TiMo in Cmmm was studied in DFT (r2SCAN), where its cell volume V equals 63.24 Å³, its number of atoms in the cell equals 4 and its volume per atom equals 15.81 Å³.
Within SevenNet-0+D3(BJ) (machine-learned potential), Rb₂MgMnF₆ in P4/mmm, No. 123 (remark: not the ground state) is found to have a cell volume V (Z = 1) of 147.5 Å³.
Within hybrid DFT (HSE06), Sc2ZrInN in P4/mmm is found to have a cell volume V (5 atoms) of 88.64 Å³.
La₄Pt₃Zn in Pmm2, No. 25 was studied in PET-OMat-S (machine-learned potential), where its cell volume V equals 208.5 Å³, its number of formula units Z equals 1 and its volume per atom equals 26.06 Å³.
Within DFT (r2SCAN), ScV₂H₇ in I4₁md, No. 109 is found to have a cell volume V of 263.2 Å³ and a number of atoms in the cell of 40.
Within DFT (PBE), Al₃Ni₂ in R3̄m, No. 166 is found to have a cell volume V (hexagonal axes, Z = 3) of 206.3 Å³.
Ca₂MgSnCl₈ in P2/m, No. 10 was studied in r²SCAN+rVV10, where its cell volume V equals 316.8 Å³, its number of atoms in the cell equals 12 and its volume per atom equals 26.40 Å³.
NaTm(SO₄)₂ in P2₁/m, No. 11 was studied in DFT (r2SCAN), where its cell volume V (Z = 2) equals 298.3 Å³.